First-principles data

## MnPd15Sb4 (space group P4/mmm)
r2SCAN meta-GGA results
net magnetization: 0.18 T
spin polarisation P(E_F): -5 %

## Sc4TiPd5 (space group P4/mmm)
r2SCAN meta-GGA results
net magnetization: 0.068 T
spin polarisation P(E_F): 26 %

## Ni2ZrSi (space group P63/mmc)
r2SCAN meta-GGA results
net magnetization: 0.052 T
spin polarisation P(E_F): 38 %

## (O2)Zn2F5 (space group Cmmm)
r2SCAN meta-GGA results
net magnetization: 0.11 T
spin polarisation P(E_F): 84 %

## AgV2Br6 (space group P-31m)
r2SCAN+U+rVV10 results
net magnetization: 0.25 T
spin polarisation P(E_F): 100 %

## FeTi4S8 (space group C2/m)
r2SCAN meta-GGA results
net magnetization: 0.12 T
spin polarisation P(E_F): -54 %

## RbNiUS3 (space group Cmcm)
r2SCAN meta-GGA results
net magnetization: 0.080 T
spin polarisation P(E_F): 100 %

## Y6MnAs2 (space group P-62m)
r2SCAN+rVV10 results
net magnetization: 0.071 T
spin polarisation P(E_F): 32 %

## Hf3Co2Si3 (space group Cmcm)
r2SCAN meta-GGA results
net magnetization: 0.13 T
spin polarisation P(E_F): -24 %

## VMnGe (space group Pnma)
r2SCAN meta-GGA results
net magnetization: 0.55 T
spin polarisation P(E_F): -67 %

## CeAc3O6 (space group R-3)
r2SCAN+U results
net magnetization: 0.059 T

## Fe4Pd5Pt2 (space group C2/m)
r2SCAN meta-GGA results
net magnetization: 1.14 T
spin polarisation P(E_F): -55 %

## YScC (space group C2/m)
r2SCAN+rVV10 results
net magnetization: 0.056 T
spin polarisation P(E_F): -8 %

## NiPt4Ag (space group P4/mmm)
r2SCAN meta-GGA results
net magnetization: 0.24 T
spin polarisation P(E_F): -27 %

## Y3S2 (space group R-3m)
r2SCAN meta-GGA results
net magnetization: 0.11 T
spin polarisation P(E_F): -10 %

## Fe9O10 (space group P-1)
r2SCAN+U results
net magnetization: 0.35 T
measured: Fe0.9O (alloy, Fm-3m): saturation magnetisation = 0.251 T (298 K, anomalous ferromagnetic-like off-stoichiometric sputtered film, antiferromagnetic in bulk, SQUID magnetometry)

## Ti3NbV8 (space group R3m)
r2SCAN meta-GGA results
net magnetization: 0.21 T
spin polarisation P(E_F): -37 %

## LuRh3B (space group Pm-3m)
r2SCAN meta-GGA results
net magnetization: 0.072 T
spin polarisation P(E_F): 7 %

## AcScZn2Al2 (space group P-3m1)
r2SCAN meta-GGA results
net magnetization: 0.033 T
spin polarisation P(E_F): -20 %

## Rb3Pb2MnF9 (space group P-3m1)
r2SCAN+U results
net magnetization: 0.20 T

## C12H24MnN10O8 (space group P-1)
r2SCAN+rVV10 results
net magnetization: 0.12 T

## Np4PuS10 (space group I4/m)
r2SCAN meta-GGA results
net magnetization: 0.55 T

## Tl3Mn2USe6 (space group C2/m)
r2SCAN+rVV10 results
net magnetization: 0.41 T

## CsTl2PuCl6 (space group P21/c)
r2SCAN+U results
net magnetization: 0.16 T

## Ni2PdPt (space group Pmmm)
r2SCAN meta-GGA results
net magnetization: 0.56 T
spin polarisation P(E_F): -71 %

## NiTa8Se8 (space group Pnma)
r2SCAN meta-GGA results
net magnetization: 0.008 T
spin polarisation P(E_F): 6 %

## Ca2CoNi2As3 (space group Immm)
r2SCAN meta-GGA results
net magnetization: 0.058 T
spin polarisation P(E_F): 1 %

## RbZn2F6 (space group P-31m)
r2SCAN meta-GGA results
net magnetization: 0.079 T
spin polarisation P(E_F): -100 %

## NaLi4F6 (space group Cmcm)
r2SCAN meta-GGA results
net magnetization: 0.12 T
spin polarisation P(E_F): -100 %

## Tl2AlCr2Te6 (space group C2/m)
r2SCAN+rVV10 results
net magnetization: 0.20 T
spin polarisation P(E_F): 30 %

## Ti3MnPd4 (space group P4/mmm)
r2SCAN meta-GGA results
net magnetization: 0.20 T
spin polarisation P(E_F): -24 %

## La2NiIr4P3 (space group P-4m2)
r2SCAN meta-GGA results
net magnetization: 0.036 T
spin polarisation P(E_F): -15 %